DFT results

SrF₄ in P4/nmm, #129 / hybrid DFT (HSE06) / total spin moment 0.00 μB per formula unit
RbAg₃Au₂ in P6/mmm, #191 / DFT (r2SCAN) / magnetic moment per formula unit 0.00 μB
Zr₂Ru₂PtGe₂ in P-4m2, #115 / DFT (r2SCAN) / net magnetic moment 0.00 μB/formula unit
Cs₃BiV₂O₈ in P-3m1, #164 / BEEF-vdW / magnetic moment 0.00 μB per formula unit
SrYAlTiO6 in Pc / DFT (r2SCAN) / total magnetic moment per formula unit 0.00 μB
TiTaRe in I4mm, #107 / DFT (PBEsol) / total spin moment 0.00 μB/formula unit
Ni₁₂AlAgCu₂ in P-1, #2 / N12 (remark: another spin order may be lower) / total spin moment 3.82 μB per formula unit
MoO2 in Fm-3m / SCAN / total magnetic moment per formula unit 2.00 μB
Ce2Cu2As3O in P4/nmm / DFT (r2SCAN) (remark: the magnetic order is undecided) / magnetic moment 0.34 μB per formula unit
PtMnSi in F-43m, #216 / DFT (PBEsol) / magnetic moment per formula unit 3.02 μB
Co₃MnO₈ in R-3m, #166 / r²SCAN+U+rVV10 / magnetic moment 0.00 μB/formula unit
Ta₆NbPdSe in P4/nmm, #129 / r²SCAN+rVV10 / net magnetic moment 0.00 μB per formula unit
BaCuF₄ in Cmc2₁, #36 / DFT (r2SCAN) / magnetic moment 0.00 μB/formula unit
Mn₅Co₆Si in Immm, #71 / DFT (r2SCAN) / magnetic moment 21.0 μB/formula unit
Pb₁₅Zr₁₆O₄₅(TeO₃) in P1, #1 / DFT (r2SCAN) / total spin moment 0.00 μB per formula unit
Hf2MnPd9 in P4/mmm / DFT (r2SCAN) / total spin moment per formula unit 4.40 μB
antiperovskite Mn4N in Pm-3m / DFT (r2SCAN) / magnetic moment per formula unit 5.83 μB
KInS₂ in P2₁2₁2₁, #19 / r²SCAN+rVV10 / magnetic moment 0.00 μB/formula unit
Pd₃Fe₇ in C2/m, #12 / HSE03 / magnetic moment 22.67 μB per formula unit
V₃RhGaTe₈ in R3m, #160 / DFT (PBEsol) (remark: another spin order may be lower) / total magnetic moment 1.71 μB per formula unit
PbHgTh₂N₂ in P4mm, #99 / DFT (r2SCAN) / total spin moment per formula unit 0.00 μB
NiPt₂Co in P4/mmm, #123 / DFT (PBEsol) / magnetic moment per formula unit 3.46 μB
Fr₄CuSb₂Cl₁₂ in C2/m, #12 / r²SCAN+rVV10 / total magnetic moment 0.25 μB per formula unit
HfZrPdN in Cmcm, #63 / DFT (r2SCAN) / total magnetic moment 0.00 μB/formula unit